Calculated properties

- As$_6$Ge$_3$S (C2/m, no. 12): r2SCAN+rVV10 net magnetization 0.00 Bohr magnetons per atom
- Ag$_2$MgMnO$_4$ (P2/m, no. 10): r2SCAN+U net magnetization 0.00 Bohr magnetons per atom